Computed values

compound	space group	method	result
monoclinic Co₃(PO₄)₂·H₂O	P2₁/c, #14	r²SCAN+U	electron effective mass for density of states calculations 13 m0; conduction band effective density of states N_c at room temperature 1.1e+21 cm⁻³; E(next same-spin CB) − E(lowest CB) 0.10 eV; effective mass (holes) 27 m0; effective hole mass for density of states calculations 12 m0; valence-band effective DOS at room temperature 9.9e+20 cm⁻³
monoclinic CdCo₄O₈	C2/m, #12	r²SCAN+U	electron effective mass for density of states calculations 8.2 m0; conduction band effective density of states N_c at room temperature 5.9e+20 cm⁻³; E(next same-spin CB) − E(lowest CB) 0.34 eV; effective mass (holes) 2.8 m0; effective hole mass for density of states calculations 2.9 m0; valence-band effective DOS at room temperature 1.3e+20 cm⁻³
La2O2ICl	P4mm	r²SCAN	electron effective mass for density of states calculations 1.1 m0; conduction band effective density of states N_c at room temperature 2.9e+19 cm⁻³; energy difference between the first and second conduction bands 0.42 eV; effective mass (holes) 1.1 m0; effective hole mass for density of states calculations 3.2 m0; valence-band effective DOS at room temperature 1.4e+20 cm⁻³
K2MoBr4F2	Fmmm	r²SCAN+U+rVV10	electron effective mass for density of states calculations 5.3 m0; conduction band effective density of states N_c at room temperature 3.1e+20 cm⁻³; E(next same-spin CB) − E(lowest CB) 1.09 eV; effective mass (holes) 12 m0; effective hole mass for density of states calculations 7.5 m0; valence-band effective DOS at room temperature 5.2e+20 cm⁻³
rhombohedral K₄MgCl₆	R3̄c, #167	r²SCAN+rVV10	electron effective mass for density of states calculations 0.44 m0; conduction band effective density of states N_c at room temperature 7.3e+18 cm⁻³; energy difference between the first and second conduction bands 1.16 eV; effective mass (holes) 17 m0; effective hole mass for density of states calculations 23 m0; valence-band effective DOS at room temperature 2.8e+21 cm⁻³
Ca2RhSnO6	P21/c	r²SCAN	electron effective mass for density of states calculations 9.9 m0; conduction band effective density of states N_c at room temperature 7.9e+20 cm⁻³; E(next same-spin CB) − E(lowest CB) 0.00 eV; effective mass (holes) 3.7 m0; effective hole mass for density of states calculations 6.9 m0; valence-band effective DOS at room temperature 4.6e+20 cm⁻³
monoclinic Ga₂V₂O₇	C2/c, #15	r²SCAN+U	electron effective mass for density of states calculations 4.2 m0; conduction band effective density of states N_c at room temperature 2.2e+20 cm⁻³; E(next same-spin CB) − E(lowest CB) 0.00 eV; energy of the opposite-spin conduction band minimum above the CBM 0.90 eV; effective mass (holes) 4.1 m0; effective hole mass for density of states calculations 2.6 m0
rhombohedral LaFeO₃	R3̄c, #167	r²SCAN+U	electron effective mass for density of states calculations 26 m0; conduction band effective density of states N_c at room temperature 3.3e+21 cm⁻³; E(next same-spin CB) − E(lowest CB) 0.03 eV; effective mass (holes) 1.1 m0; effective hole mass for density of states calculations 3.5 m0; valence-band effective DOS at room temperature 1.6e+20 cm⁻³
trigonal ErLuAg₂O₄	P3̄m1, #164	r²SCAN	electron effective mass for density of states calculations 0.61 m0; conduction band effective density of states N_c at room temperature 1.2e+19 cm⁻³; energy difference between the first and second conduction bands 1.18 eV; effective mass (holes) 2.4 m0; effective hole mass for density of states calculations 8.9 m0; valence-band effective DOS at room temperature 6.7e+20 cm⁻³
Ca3GaN3	Cmce	r²SCAN	electron effective mass for density of states calculations 1.4 m0; conduction band effective density of states N_c at room temperature 4.2e+19 cm⁻³; energy difference between the first and second conduction bands 0.29 eV; effective mass (holes) 2.2 m0; effective hole mass for density of states calculations 2.9 m0; valence-band effective DOS at room temperature 1.3e+20 cm⁻³
orthorhombic AgNiCo₂F₈	Cmmm, #65	r²SCAN+U	electron effective mass for density of states calculations 3.1 m0; conduction band effective density of states N_c at room temperature 1.3e+20 cm⁻³; E(next same-spin CB) − E(lowest CB) 3.37 eV; effective mass (holes) 5.1 m0; effective hole mass for density of states calculations 8.9 m0; valence-band effective DOS at room temperature 6.7e+20 cm⁻³
tetragonal Cd₄MnSeS₄	I4̄, #82	r²SCAN+rVV10	electron effective mass for density of states calculations 0.19 m0; conduction band effective density of states N_c at room temperature 2.1e+18 cm⁻³; E(next same-spin CB) − E(lowest CB) 1.31 eV; effective mass (holes) 1.6 m0; effective hole mass for density of states calculations 3.2 m0; valence-band effective DOS at room temperature 1.4e+20 cm⁻³
W3MoTe6Se2	P-6m2	r²SCAN+rVV10	electron effective mass for density of states calculations 0.94 m0; conduction band effective density of states N_c at room temperature 2.3e+19 cm⁻³; energy difference between the first and second conduction bands 0.73 eV; effective mass (holes) 0.79 m0; effective hole mass for density of states calculations 1.3 m0; valence-band effective DOS at room temperature 3.6e+19 cm⁻³
cubic Ba₆NpO₈	Fm3̄m, #225	r²SCAN	electron effective mass for density of states calculations 1.6 m0; conduction band effective density of states N_c at room temperature 5e+19 cm⁻³; E(next same-spin CB) − E(lowest CB) 0.00 eV; effective mass (holes) 26 m0; effective hole mass for density of states calculations 15 m0; valence-band effective DOS at room temperature 1.4e+21 cm⁻³
Tl2Sm2NpS6	C2/m	r²SCAN+rVV10	electron effective mass for density of states calculations 4.2 m0; conduction band effective density of states N_c at room temperature 2.2e+20 cm⁻³; E(next same-spin CB) − E(lowest CB) 0.00 eV; effective mass (holes) 1.9 m0; effective hole mass for density of states calculations 2.6 m0; valence-band effective DOS at room temperature 1e+20 cm⁻³
rhombohedral LiNbTeO₆	R3, #146	r²SCAN	electron effective mass for density of states calculations 1.5 m0; conduction band effective density of states N_c at room temperature 4.4e+19 cm⁻³; energy difference between the first and second conduction bands 1.38 eV; effective mass (holes) 4.0 m0; effective hole mass for density of states calculations 9.9 m0; valence-band effective DOS at room temperature 7.8e+20 cm⁻³
orthorhombic SrAl₂SiO₃N₂	P2₁2₁2₁, #19	r²SCAN	electron effective mass for density of states calculations 0.40 m0; conduction band effective density of states N_c at room temperature 6.3e+18 cm⁻³; energy difference between the first and second conduction bands 1.30 eV; effective mass (holes) 6.2 m0; effective hole mass for density of states calculations 6.4 m0; valence-band effective DOS at room temperature 4.1e+20 cm⁻³
tetragonal GdTbZn₂As₂O₂	P4mm, #99	r²SCAN	electron effective mass for density of states calculations 0.48 m0; conduction band effective density of states N_c at room temperature 8.2e+18 cm⁻³; E(next same-spin CB) − E(lowest CB) 0.04 eV; effective mass (holes) 0.41 m0; effective hole mass for density of states calculations 2.5 m0; valence-band effective DOS at room temperature 9.7e+19 cm⁻³
monoclinic LiInI₄	P2₁/c, #14	r²SCAN+rVV10	electron effective mass for density of states calculations 2.6 m0; conduction band effective density of states N_c at room temperature 1.1e+20 cm⁻³; energy difference between the first and second conduction bands 0.00 eV; effective mass (holes) 2.3 m0; effective hole mass for density of states calculations 3.2 m0; valence-band effective DOS at room temperature 1.4e+20 cm⁻³
monoclinic Tl₂SrNpBr₈	P2/m, #10	r²SCAN+rVV10	electron effective mass for density of states calculations 10 m0; conduction band effective density of states N_c at room temperature 8e+20 cm⁻³; E(next same-spin CB) − E(lowest CB) 0.00 eV; energy of the opposite-spin conduction band minimum above the CBM 0.64 eV; effective mass (holes) 3.8 m0; effective hole mass for density of states calculations 3.1 m0
tetragonal Pr₂Fe₂O₃Se₂	I4/mmm, #139	r²SCAN	electron effective mass for density of states calculations 11 m0; conduction band effective density of states N_c at room temperature 9.3e+20 cm⁻³; E(next same-spin CB) − E(lowest CB) 0.43 eV; effective mass (holes) 5.8 m0; effective hole mass for density of states calculations 6.8 m0; valence-band effective DOS at room temperature 4.4e+20 cm⁻³
monoclinic Li₂PuF₈	C2/m, #12	r²SCAN	electron effective mass for density of states calculations 11 m0; conduction band effective density of states N_c at room temperature 9.2e+20 cm⁻³; E(next same-spin CB) − E(lowest CB) 0.32 eV; energy of the opposite-spin conduction band minimum above the CBM 1.40 eV; effective mass (holes) 7.8 m0; effective hole mass for density of states calculations 4.6 m0
trigonal Ge₃Te₂Se	P3m1, #156	r²SCAN+rVV10	electron effective mass for density of states calculations 0.85 m0; conduction band effective density of states N_c at room temperature 2e+19 cm⁻³; energy difference between the first and second conduction bands 0.22 eV; effective mass (holes) 0.30 m0; effective hole mass for density of states calculations 1.2 m0; valence-band effective DOS at room temperature 3.2e+19 cm⁻³
CsTaB2O6	Pmn21	r²SCAN	electron effective mass for density of states calculations 0.81 m0; conduction band effective density of states N_c at room temperature 1.8e+19 cm⁻³; energy difference between the first and second conduction bands 0.27 eV; effective mass (holes) 2.6 m0; effective hole mass for density of states calculations 5.7 m0; valence-band effective DOS at room temperature 3.4e+20 cm⁻³
trigonal BaAgRhCl₆	P312, #149	r²SCAN+rVV10	electron effective mass for density of states calculations 4.5 m0; conduction band effective density of states N_c at room temperature 2.4e+20 cm⁻³; energy difference between the first and second conduction bands 0.12 eV; effective mass (holes) 5.9 m0; effective hole mass for density of states calculations 7.1 m0; valence-band effective DOS at room temperature 4.8e+20 cm⁻³
triclinic C₁₅H₁₈N₂O₄	P1̄, #2	r²SCAN+rVV10	electron effective mass for density of states calculations 6.7 m0; conduction band effective density of states N_c at room temperature 4.3e+20 cm⁻³; energy difference between the first and second conduction bands 0.05 eV; effective mass (holes) 5.3 m0; effective hole mass for density of states calculations 3.9 m0; valence-band effective DOS at room temperature 2e+20 cm⁻³
monoclinic Sc₃US₆	P2₁/m, #11	r²SCAN	electron effective mass for density of states calculations 5.2 m0; conduction band effective density of states N_c at room temperature 3e+20 cm⁻³; E(next same-spin CB) − E(lowest CB) 0.02 eV; effective mass (holes) 4.0 m0; effective hole mass for density of states calculations 4.3 m0; valence-band effective DOS at room temperature 2.2e+20 cm⁻³
CsNa2CuS2	I4/mmm	r²SCAN+rVV10	electron effective mass for density of states calculations 0.37 m0; conduction band effective density of states N_c at room temperature 5.6e+18 cm⁻³; energy difference between the first and second conduction bands 1.13 eV; effective mass (holes) 2.2 m0; effective hole mass for density of states calculations 4.7 m0; valence-band effective DOS at room temperature 2.6e+20 cm⁻³
triclinic Y₂(SeO₃)₃	P1̄, #2	r²SCAN	electron effective mass for density of states calculations 2.4 m0; conduction band effective density of states N_c at room temperature 9.3e+19 cm⁻³; energy difference between the first and second conduction bands 0.18 eV; effective mass (holes) 4.0 m0; effective hole mass for density of states calculations 5.3 m0; valence-band effective DOS at room temperature 3.1e+20 cm⁻³
orthorhombic (NH₄)₂Se₂	Amm2, #38	r²SCAN+rVV10	electron effective mass for density of states calculations 0.68 m0; conduction band effective density of states N_c at room temperature 1.4e+19 cm⁻³; energy difference between the first and second conduction bands 2.53 eV; effective mass (holes) 1.6 m0; effective hole mass for density of states calculations 2.7 m0; valence-band effective DOS at room temperature 1.1e+20 cm⁻³
tetragonal Cs₃Ge₂Br₇	I4/mmm, #139	r²SCAN+rVV10	electron effective mass for density of states calculations 0.84 m0; conduction band effective density of states N_c at room temperature 1.9e+19 cm⁻³; energy difference between the first and second conduction bands 0.00 eV; effective mass (holes) 0.15 m0; effective hole mass for density of states calculations 0.43 m0; valence-band effective DOS at room temperature 7.1e+18 cm⁻³
Na3Bi2NpS6	C2/m	r²SCAN	electron effective mass for density of states calculations 1.8 m0; conduction band effective density of states N_c at room temperature 5.9e+19 cm⁻³; E(next same-spin CB) − E(lowest CB) 0.25 eV; effective hole mass for density of states calculations 14 m0; valence-band effective DOS at room temperature 1.4e+21 cm⁻³; spacing between the uppermost valence band and the next one of like spin 0.11 eV